{"formula": "AuSr₂GeSi₂", "sg": "No. 69", "xc": "r2SCAN", "field gradient Vzz (Ge) [×10²¹ V/m²]": 4.91, "field gradient's asymmetry (Ge)": 0.92, "quadrupole coupling size (Ge) [MHz]": 23.3, "highest NQR line (Ge) [MHz]": 3.60, "field gradient Vzz (Si) [×10²¹ V/m²]": 1.78}
{"formula": "K3BaCu7S6", "sg": "C2/m", "case": "at 300 K", "xc": "r2SCAN", "median free path (heat carriers) [nm]": 24, "median speed (heat carriers) [km/s]": 2.0, "median lifetime (heat carriers) [ps]": 9.4}